DFT results

Task: estimate the r²SCAN result for Y2ScZrP4 (P2/m).
Answer: interband contribution to ε_2 at 0.5 eV 1.2, interband contribution to ε_2 at 0.75 eV 1.8, interband contribution to ε_2 at 1 eV 3.5, interband contribution to ε_2 at 1.25 eV 5.9, interband contribution to ε_2 at 1.5 eV 6.8 and interband contribution to ε_2 at 2 eV 9.0

Q: What does r²SCAN give for YPdAuSn (F-43m)?
A: The interband contribution to ε_2 at 3 eV is 6.8 and the interband contribution to ε_2 at 5 eV is 9.2.

Task: estimate the r²SCAN result for MgZrPd2Zn2 (P-3m1).
Answer: interband contribution to ε_2 at 3 eV 11 and interband contribution to ε_2 at 5 eV 6.9

Task: estimate the r²SCAN result for Cu3AsSe2S2 (Fmm2).
Answer: interband contribution to ε_2 at 0.5 eV 25, interband contribution to ε_2 at 0.75 eV 20, interband contribution to ε_2 at 1 eV 11, interband contribution to ε_2 at 1.25 eV 7.6, interband contribution to ε_2 at 1.5 eV 5.8 and interband contribution to ε_2 at 2 eV 7.0